DFT results

formula, symmetry, system, method, remark, Seebeck coefficient at 300 K (doping 1e+18 per cm³) [μV/K], Seebeck coefficient at 300 K (doping 1e+19 per cm³) [μV/K], Seebeck coefficient at 300 K (doping 1e+20 per cm³) [μV/K], Seebeck coefficient at 300 K (doping 1e+21 per cm³) [μV/K]
AuLa2P2O, #12, n-type conduction, r2SCAN + SOC, "The undoped crystal's own electrons and holes change the coefficient by 10 μV/K or more up to 10¹⁹ per cm³ at 300 K, up to 10²⁰ at 600 K and up to 10²⁰ at 900 K, and the second set's often at heavier doping and lower temperature too. Those values hang on the gap, and on giving electrons and holes the same relaxation time. r2SCAN usually makes a gap too narrow. HSE06 gives these bands a gap of 0.18 eV", -60, -107, -130, -35